## Co4PtRh3 (R3m)
MACE-MPA-0 (machine-learned potential) results
single-crystal elastic constant C44: 91.81 GPa
Poisson's ratio (Hill): 0.293
polycrystalline longitudinal sound velocity: 5.680 km/s
vt (polycrystal): 3.075 km/s
Debye temperature ΘD from the average sound velocity: 433.3 K

## TiSiC₂ (R3m, no. 160)
PET-MAD-S 1.6+D3(BJ) (machine-learned potential) results
single-crystal elastic constant C44: 69.62 GPa
Poisson's ratio (Hill): 0.266

## HfNb₂N (P4/nmm, no. 129)
DFT (PBEsol) results
single-crystal elastic constant C44: 51.14 GPa
Poisson's ratio (Hill): 0.360
polycrystalline longitudinal sound velocity: 5.277 km/s
vt (polycrystal): 2.466 km/s
Debye temperature ΘD from the average sound velocity: 337.1 K

## TiMn4Te4 (I4/m)
MACE-MPA-0 (machine-learned potential) results
single-crystal elastic constant C44: 26.18 GPa
Γ-point frequency of the computational cell's topmost phonon branch: 205.0 cm^-1
mixing energy relative to Ti₅Te₄ and Mn₅Te₄ in the I4/m structure: -34.14 meV per atom
Poisson's ratio (Hill): 0.268
polycrystalline longitudinal sound velocity: 3.296 km/s
vt (polycrystal): 1.855 km/s